Calculated properties

At the HSE06 level, monoclinic ordered Cd0.25Zn0.5Hg0.25Se0.75Te0.25 (Cm, monoclinic) (Cm chemical order, 50% hetero-pairs) shows a ρ_calc of 6.094 g/cm^3, a mean nearest-neighbour (NN) spacing of 2.555 Å, a lattice parameter along the a axis of 14.74 Å, a unit-cell parameter b of 8.542 Å, a lattice parameter c of 8.560 Å and a cell angle beta (conventional cell) of 125.2 deg. At the r²SCAN+rVV10 level, R3m MoS2(0001) on P4/nmm BaHI(001) shows a work of interfacial separation of 0.21 J/m^2, a shortest interatomic distance across the interface of 3.50 Å and an interfacial dipole energy of -0.12 eV. According to rVV10, ScSbSeTe2 (C2/m) (remark: without LO-TO splitting) has a highest phonon wavenumber at q = 0 (without LO–TO splitting) of 235 cm-1. According to HSE06, trigonal BaZnO2 (P3121, trigonal) has a calculated E_gap of 3.98 eV. According to r2SCAN, tetragonal TiNiSi4 (P4/mmm, tetragonal) has a phonon-limited basal-plane resistivity at 300 K of 17.04 μΩ·cm, a ρc (phonon-limited, 300 K) of 14.04 μΩ·cm, an electron-phonon coupling constant λ of 0.236 and a conduction-electron mean free path at 300 K of 10.95 nm. According to r²SCAN with spin–orbit coupling, hexagonal NbMn3B2 (P6/mmm, hexagonal) has a Nb orbital moment for magnetization along the c axis of -0.010 μ_B. According to r2SCAN, DyNi2B2 (C2/c) has a R at λ = 450 nm of 44 %, a R at λ = 550 nm of 52 %, a R at λ = 633 nm of 51 % and a R at λ = 650 nm of 52 %. At the r2SCAN level, hexagonal SrGaAsO (P63mc, hexagonal) (calculated at 300 K) shows a cubic-to-harmonic force ratio in percent at classical thermal displacements of 19, a Γ_4ph as a percentage of Γ_total for heat-carrying phonons of 9 and a coherences' conductivity κC as a percentage of total lattice thermal conductivity of 1. At the r2SCAN level, YRhTiO5 (P21/c) shows a ρ_calc of 6.04 g/cm^3, a decomposition energy (negative if stable) of 6 meV/atom and an atomization energy per atom of 6.34 eV per atom. According to r2SCAN, tetragonal Ca2Ir3AuGa4 (P-4m2, tetragonal) has a shear elastic modulus of 34.0 GPa, a Young's modulus (Y) of 93.4 GPa, a Poisson's ratio of 0.37, a ρ_calc of 10.2 g/cm^3, a bulk modulus (K) of 122 GPa and a universal anisotropic index of 0.29. According to MACE-MPA-0 (machine-learned potential), γ-MoC (-1% uniaxial strain parallel to [1-100]) has an atomic volume of 10.2 Å³ per atom. According to HSE12s, orthorhombic VPtGa (Cmcm, orthorhombic) (uniaxial [010] strain of -4.5%, laterally clamped) has a magnetic moment per atom of 0.00 μ_B/atom. According to r²SCAN with spin–orbit coupling, holes in tetragonal ordered AgIn0.5Al0.5Te2 (I-4, tetragonal) (remark: The undoped crystal's own electrons and holes change the coefficient by 10 μV/K or more up to 10¹⁸ per cm³ at 900 K, and the second set's often at heavier doping and lower temperature too. Those values hang on the gap, and on giving electrons and holes the same relaxation time. r2SCAN usually makes a gap too narrow. HSE06 gives these bands a gap of 1.32 eV) has a thermoelectric power (TEP) at 900 K with doping of 1e+18 per cubic centimetre of 616 μV K⁻¹, a thermoelectric power (TEP) at 900 K with doping of 1e+19 per cubic centimetre of 444 μV K⁻¹, a thermoelectric power (TEP) at 900 K with doping of 1e+20 per cubic centimetre of 255 μV K⁻¹ and a thermoelectric power (TEP) at 900 K with doping of 1e+21 per cubic centimetre of 102 μV K⁻¹. At the r2SCAN level, orthorhombic Cu4In3Sn (Pmm2, orthorhombic) shows a σ_abs/V for a small spherical nanoparticle in water at λ = 400–700 nm of 10 μm²/μm³ and a σ_abs/V for a small spherical nanoparticle in water at λ = 700–1350 nm of 2.4 μm²/μm³. At the r2SCAN level, Ca2RhIr3Sn4 (P-4m2) shows an ε2^inter(0.5 eV) of 69, an ε2^inter(0.75 eV) of 59, an ε2^inter(1 eV) of 33, an ε2^inter(1.25 eV) of 33, an ε2^inter(1.5 eV) of 25 and an ε2^inter(2 eV) of 15. At the r2SCAN level, triclinic La4MgTi3O12 (P-1, triclinic) shows a shear elastic modulus of 75 GPa and a Young's modulus (Y) of 195 GPa.